Calculated properties

r²SCAN run on AgMg–a-HfO2 interface (remark: a learned potential made the glass) finished: Φm,vac (separated metal slab) = 3.504 eV, work of separation W_sep without relaxation = 1.955 J/m²
r²SCAN run on ScZn–a-HfO2 interface (remark: a learned potential made the glass) finished: Φm,vac (separated metal slab) = 3.15 eV, work of separation W_sep without relaxation = 3.38 J/m²
r²SCAN run on crystalline Ni3Mo–a-HfO2 interface, with 2 interfacial O atoms per nm² (remark: a learned potential made the glass) finished: Φm,vac (separated metal slab) = 5.337 eV, work of separation W_sep without relaxation = 2.776 J/m²
r²SCAN run on crystalline VWC2 on amorphous HfO2 with 4.5 O/nm² between them (remark: a learned potential made the glass) finished: Φm,vac (separated metal slab) = 5.395 eV
r²SCAN run on largely disordered Re3Ca on amorphous Al2O3 with 4.5 O/nm² between them (remark: a learned potential made the glass) finished: Φm,vac (separated metal slab) = 2.769 eV
r²SCAN run on crystalline Zr3HfN4–a-Al2O3 interface, with 2 interfacial O atoms per nm² (remark: a learned potential made the glass) finished: Φm,vac (separated metal slab) = 4.639 eV, work of separation W_sep without relaxation = 3.608 J/m²
r²SCAN run on crystalline Zr3WN4–a-Al2O3 interface, with 2 interfacial O atoms per nm² (remark: a learned potential made the glass) finished: Φm,vac (separated metal slab) = 4.413 eV, work of separation W_sep without relaxation = 3.226 J/m²
r²SCAN run on crystalline Hf3MoN4–a-HfO2 interface (remark: a learned potential made the glass) finished: Φm,vac (separated metal slab) = 2.798 eV, work of separation W_sep without relaxation = 2.750 J/m²
r²SCAN run on Cd3Bi–a-HfO2 interface (remark: a learned potential made the glass) finished: Φm,vac (separated metal slab) = 3.984 eV, work of separation W_sep without relaxation = 0.549 J/m²
r²SCAN run on Nb3Si–a-HfSiO4 interface (remark: a learned potential made the glass) finished: Φm,vac (separated metal slab) = 3.705 eV, work of separation W_sep without relaxation = 1.598 J/m²
r²SCAN run on crystalline Ru3Tl on amorphous HfO2 (remark: a learned potential made the glass) finished: Φm,vac (separated metal slab) = 4.405 eV, work of separation W_sep without relaxation = 1.050 J/m²
r²SCAN run on Pd–a-HfO2 interface (remark: a learned potential made the glass) finished: Φm,vac (separated metal slab) = 4.92 eV, work of separation W_sep without relaxation = 1.27 J/m²
r²SCAN run on Sn3Zn on amorphous Al2O3 (remark: a learned potential made the glass) finished: Φm,vac (separated metal slab) = 4.19 eV, work of separation W_sep without relaxation = 0.488 J/m²
r²SCAN run on SnZn–a-ZrO2 interface (remark: a learned potential made the glass) finished: Φm,vac (separated metal slab) = 4.142 eV, work of separation W_sep without relaxation = 0.716 J/m²
r²SCAN run on largely disordered TlW–a-HfO2 interface, with 2 interfacial O atoms per nm² (remark: a learned potential made the glass) finished: Φm,vac (separated metal slab) = 4.433 eV, work of separation W_sep without relaxation = 1.957 J/m²
r²SCAN run on Ca3Pt–a-ZrO2 interface (remark: a learned potential made the glass) finished: Φm,vac (separated metal slab) = 2.85 eV
r²SCAN run on Ru3Sb–a-Al2O3 interface (remark: a learned potential made the glass) finished: Φm,vac (separated metal slab) = 4.504 eV, work of separation W_sep without relaxation = 0.424 J/m²
r²SCAN run on BaGa–a-HfSiO4 interface (remark: a learned potential made the glass) finished: Φm,vac (separated metal slab) = 2.25 eV, work of separation W_sep without relaxation = 2.21 J/m²
r²SCAN run on Co3Cr–a-HfO2 interface (remark: a learned potential made the glass) finished: Φm,vac (separated metal slab) = 4.245 eV, work of separation W_sep without relaxation = 2.230 J/m²
r²SCAN run on Sr3Ir–a-ZrO2 interface (remark: a learned potential made the glass) finished: Φm,vac (separated metal slab) = 2.62 eV
r²SCAN run on crystalline MoC–a-Al2O3 interface, with 7 interfacial O atoms per nm² (remark: a learned potential made the glass) finished: Φm,vac (separated metal slab) = 5.490 eV
r²SCAN run on crystalline Al3Re–a-Al2O3 interface, with 2 interfacial O atoms per nm² (remark: a learned potential made the glass) finished: Φm,vac (separated metal slab) = 4.338 eV, work of separation W_sep without relaxation = 2.589 J/m²
r²SCAN run on Hf3Pb–a-Al2O3 interface (remark: a learned potential made the glass) finished: Φm,vac (separated metal slab) = 3.715 eV, work of separation W_sep without relaxation = 1.574 J/m²
r²SCAN run on crystalline Ta3HfC4–a-ZrO2 interface, with 2 interfacial O atoms per nm² (remark: a learned potential made the glass) finished: Φm,vac (separated metal slab) = 5.386 eV, work of separation W_sep without relaxation = 3.908 J/m²